Simulation summary

indium selenide InSe in I-42d by r²SCAN+rVV10 → density 5.43 g/cm³, cohesive energy 3.15 eV/atom; vs experiment: InSe (phase not stated): density = 5.55 g/cm³
lithium tungsten oxide Li$_2$WO$_4$ in Fd-3m by GGA-PBE → density 5.56 g/cm³, energy above competing phases 10 meV/atom, cohesive energy 5.69 eV/atom